{"formula": "As3LiSi8", "sg": "P21/m", "xc": "DFT (r2SCAN)", "total spin moment per formula unit [μB]": 0.00}
{"formula": "Ba2ZnCl6 (barium zinc chloride)", "sg": "P21", "xc": "r2SCAN+rVV10", "magnetic moment [μB per formula unit]": 0.00}
{"formula": "CaCoSiO4", "sg": "Pnma", "xc": "DFT (r2SCAN)", "magnetic moment per formula unit [μB]": 3.00}
{"formula": "CoO (cobalt oxide)", "sg": "I-4m2", "xc": "SCAN", "total spin moment [μB/formula unit]": 0.00}
{"formula": "CsAgPd2F6 (cesium silver palladium fluoride)", "sg": "Pmn21", "xc": "DFT (r2SCAN)", "net moment m per formula unit [μ_B]": 0.00}
{"formula": "Hf3SnC2", "sg": "P63/mmc", "xc": "DFT (r2SCAN)", "total magnetic moment [μB per formula unit]": 0.00}
{"formula": "Ca2UHfN4 (calcium uranium hafnium nitride)", "sg": "P2/m", "xc": "DFT (r2SCAN)", "net magnetic moment [μB per formula unit]": 1.71}
{"formula": "BaFe2Cl8 (barium iron chloride)", "sg": "C2/c", "xc": "r2SCAN+U+rVV10", "net moment [μB/formula unit]": 0.00}
{"formula": "FeSi2 (iron silicide)", "sg": "Fm-3m", "xc": "DFT (r2SCAN)", "magnetic moment per formula unit [μB]": 0.00}
{"formula": "Ba2SrRuO5 (barium strontium ruthenium oxide)", "sg": "Immm", "xc": "DFT (PBEsol)", "remark": "another spin order may be lower", "total magnetic moment [μB per formula unit]": 0.52}
{"formula": "BaB8 (barium boride)", "sg": "Im-3m", "xc": "DFT (r2SCAN)", "magnetic moment [μB/formula unit]": 0.00}
{"formula": "TiRuCoCu intermetallic", "sg": "Pmmm", "xc": "BLYP", "remark": "another spin order may be lower", "total spin moment [μB per formula unit]": 1.29}
{"formula": "BrCl5Cs2Pu", "sg": "Cm", "xc": "PBEsol+U", "remark": "another spin order may be lower", "magnetic moment [μB/formula unit]": 4.00}
{"formula": "ScZrCuZn", "sg": "P4mm", "xc": "DFT (r2SCAN)", "net magnetic moment [μB/formula unit]": 1.13}
{"formula": "Sr7Pb3N2", "sg": "Pmna", "xc": "DFT (r2SCAN)", "net magnetic moment [μB per formula unit]": 0.00}
{"formula": "Bi2AlS2Cl5", "sg": "P-1", "xc": "r2SCAN+D4", "total magnetic moment [μB per formula unit]": 0.00}
{"formula": "Ba2AgReO6 (barium silver rhenium oxide)", "sg": "I4/m", "xc": "DFT (r2SCAN)", "magnetic moment [μB/formula unit]": 0.00}
{"formula": "K2HfCl6 (potassium hafnium chloride)", "sg": "P-31m", "xc": "HSEsol", "magnetic moment [μB per formula unit]": 0.00}
{"formula": "Fe2Mg2O7Si", "sg": "P-421m", "xc": "PBE+U", "magnetic moment per formula unit [μB]": 0.00}
{"formula": "CrS", "sg": "P63/mmc", "xc": "MVS", "remark": "not the ground state", "magnetic moment per formula unit [μB]": 3.28}
{"formula": "C2Si2U3", "sg": "I4/mmm", "xc": "PBEsol+SOC", "net moment [μB/formula unit]": 2.98}
{"formula": "Na2HgSnSe4 (sodium mercury tin selenide)", "sg": "I-4", "xc": "DFT (r2SCAN)", "magnetic moment [μB/formula unit]": 0.00}
{"formula": "C4H12Cl9NW3", "sg": "P-3m1", "xc": "r2SCAN+rVV10", "total magnetic moment [μB per formula unit]": 0.00}
{"formula": "CsNaZrS3", "sg": "Cmcm", "xc": "r2SCAN+rVV10", "total magnetic moment [μB per formula unit]": 0.00}